DFT results

We ran DFT (r2SCAN) on SrB₂C₂ [I4/mcm, No. 140] and found that its mean energy of the longitudinal polar phonons is 71 meV.

When SrCa₃Pt₄ [P4/mmm, No. 123] is calculated with DFT (r2SCAN), the Fermi-level DOS including spin-orbit effects is 0.24 per eV per atom.

We ran DFT (r2SCAN) on Rb₂IrO₂F₄ [C2/m, No. 12] and found that its Ir–O nearest-neighbor distance is 1.78 Å, its Ir–F nearest-neighbor distance is 1.96 Å and its Rb–F nearest-neighbor distance is 2.96 Å.

When ScFe6Al6 [Immm] is calculated with DFT (r2SCAN), the g(EF) is 0.43 per eV per atom.

We ran rev-vdW-DF2 on HfZrTaS6 [P3m1] (at 1 GPa) and found that its volume is 20.5 Å^3/atom.

When the Vac_Zn⁰ defect in zinc-blende ZnTe (in the zinc-rich limit) is calculated with r2SCAN+rVV10, the formation energy before geometry optimization is 2.78 eV and the ΔM_net is 0.0 μB.

When K₂NiMo₂O₈ [Cmce, No. 64] is calculated with r2SCAN+U, the splitting between the top valence band and the next same-spin band is 0.00 eV.

We ran DFT (r2SCAN) on PtCu [P6̄m2, No. 187] and found that its imaginary dielectric function ε2 (interband only) at 0.5 eV is 36, its imaginary dielectric function ε2 (interband only) at 0.75 eV is 36, its imaginary dielectric function ε2 (interband only) at 1 eV is 35, its imaginary dielectric function ε2 (interband only) at 1.25 eV is 26, its imaginary dielectric function ε2 (interband only) at 1.5 eV is 23 and its imaginary dielectric function ε2 (interband only) at 2 eV is 17.

We ran r2SCAN+rVV10 on Y₃CoBi [P2₁/m, No. 11] (remark: metallic, and in good metals electrons carry most of the heat) and found that its bulk modulus divided by modulus of rigidity is 2.01, its longitudinal wave speed cL is 3.93 km s⁻¹, its transverse wave speed cT is 2.15 km s⁻¹, its average sound speed v_avg is 2.40 km s⁻¹, its characteristic Debye temperature Θ is 241 K and its minimum lattice thermal conductivity is 0.52 W/(m K).

When the (0 0 1) face of UCr₅P₃ [P2₁/m, No. 11] (terminated by 2 Cr, with P beneath and, on the other side, U-terminated, with Cr beneath) is calculated with DFT (r2SCAN), the γ_avg is 1.64 J/m² and the mean surface stress (fxx + fyy)/2 (tension positive) is -0.9 N/m.

We ran hybrid DFT (HSE06) on Ba₂Ta₂O₇ [Cmcm, No. 63] and found that its calculated bandgap is 4.39 eV.

We ran DFT (PBEsol) on Mg₃Hg₂S₄Se [I4̄m2, No. 119] and found that its electron band mass is 0.14 m_e.

We ran DFT (r2SCAN) on Ta₄Nb₃V [P4/mmm, No. 123] and found that its phonon-induced electrical resistivity parallel to the basal plane at 300 K is 21.86 μΩ-cm, its phonon resistivity ρph parallel to c at T = 300 K is 30.45 μΩ-cm, its electron-phonon coupling constant λ is 1.226 and its electron MFP at 300 K is 2.294 nm.

When the La_Sr defect in SrC₂O₂N₂ [R3c, No. 161] (in equilibrium with the competing phases the host would decompose into) is calculated with r2SCAN with HSE06 band edges (remark: further charges may be stable), the defect formation enthalpy with the Fermi energy at midgap is 0.32 eV.

When the (010) surface of In4Te3 [Pnnm] (ending in Te over In, In and Te) is calculated with r2SCAN+rVV10, the shift of the outer Te atoms toward the vacuum, relative to the slab midplane is -0.10 Å.

We ran DFT (r2SCAN) on W₂Mn₃Co [R3̄m, No. 166] and found that its σ_abs/V for a small spherical nanoparticle in water at λ = 400–700 nm is 9.0 μm²/μm³ and its σ_abs/V for a small spherical nanoparticle in water at λ = 700–1350 nm is 3.2 μm²/μm³.

We ran DFT (r2SCAN) on Mg₄PtAg [C2/m, No. 12] and found that its σ_abs/V for a small spherical nanoparticle in water at λ = 400–700 nm is 17 μm²/μm³ and its σ_abs/V for a small spherical nanoparticle in water at λ = 700–1350 nm is 3.5 μm²/μm³.

We ran DFT (r2SCAN) on NiHf2N2 [I4/mmm] and found that its ΔEf is -1.59 eV atom⁻¹.

We ran r2SCAN+U on BaCuFeCmO₅ [P4mm, No. 99] and found that its E above hull is 0.0 meV atom⁻¹, its crystallographic density Dx is 8.14 g/cm3, its M_tot is 0.00 μB per formula unit and its formation energy E_f calculated with spin–orbit coupling (SOC) is -2.387 eV atom⁻¹.

We ran DFT (r2SCAN) on ZnSi2O5 [P21/c] and found that its magnetic moment is 0.00 Bohr magnetons per atom.

When CaZrS₃ [Pnma, No. 62] is calculated with DFT (r2SCAN), the second-order elastic constant C11 is 102 GPa, the second-order elastic constant C12 is 51.0 GPa, the second-order elastic constant C13 is 60.1 GPa, the second-order elastic constant C22 is 139 GPa, the second-order elastic constant C23 is 52.4 GPa and the second-order elastic constant C33 is 94.5 GPa.

We ran hybrid DFT (HSE06) on a nearest-neighbor Fᵢ–Pt_Si pair in Si-I and found that its magnetic moment (q = +1) is 0 μB, its magnetic moment (q = 0) is 1 μB and its magnetic moment (q = -1) is 0 μB.

When Sr₂BN₂I [P2₁/m, No. 11] (300 K) is calculated with DFT (r2SCAN), the heat-carrier mean free path (median) is 11 nm, the median vg of heat-carrying phonons is 1.6 km s⁻¹ and the median lifetime of heat-carrying phonons is 7.5 ps.

When 27R-SiC [R3m] is calculated with MACE-MPA-0 (machine-learned potential), the lowest Γ-point phonon frequency excluding acoustic modes (imaginary reported as negative) is 93.07 cm⁻¹.